Computed values

r2SCAN+rVV10 shifted to the HSE06 gap gives C14H22Cl4N2NiO10 (space group P-1) a refractive index for 589 nm light polarised at an angle of 37° to the a-axis of 1.60, a n(589 nm) at 21° from c of 1.68 and a n(589 nm) at 18° from the b axis of 1.76.

r2SCAN+rVV10 shifted to the HSE06 gap predicts that orthorhombic BaAgPuSe3 (space group Cmcm) has a RI at 589 nm (along a) of 3.15, a refractive index along the b axis at 589 nm of 2.74 and a refractive index along the c axis at 589 nm of 2.94.